Crystal, Symmetry, System, Theory, Magnetic-ion contribution to the states at the poorer edge of the DMFT gap (0 if there is no gap or a wide band sets it) [%], Electronic heat capacity coefficient by DMFT [mJ/(mol K²)]
monoclinic H2 Hf2 Mn1 V3, C2/m, "double counting: fixed, bands: r2scan, kelvin: 600", r2SCAN+DMFT at 600 K with a fixed double counting, 0.00, 8.8
tetragonal Al8 Fe4 Y1, I4/mmm, "double counting: fixed, bands: r2scan, kelvin: 600", r2SCAN+DMFT at 600 K with a fixed double counting, 0.00, 113
V3Rh2, I4/mmm, "double counting: fixed, bands: pbesol, kelvin: 600", PBEsol+DMFT at 600 K with a fixed double counting, 0.00, 16.5
hexagonal C4 Cr8 Ga1 Ge3, P-6m2, "double counting: fixed, bands: pbesol, kelvin: 600", PBEsol+DMFT at 600 K with a fixed double counting, 0.00, 64
tetragonal S4 Ti5, I4/m, -, PBEsol+DMFT at 600 K with a fixed double counting, 0.00, 20.97
monoclinic C3 Ca2 Mn2, C2/m, -, PBEsol+DMFT at 600 K with a fixed double counting, 0.00, 13.3
Cr9FeB6, I4/m, -, r2SCAN+DMFT at 600 K with a fixed double counting, 0.00, 38.6
orthorhombic Ir2 Ni1, Immm, -, PBEsol+DMFT at 600 K with a fixed double counting, 0.00, 8.1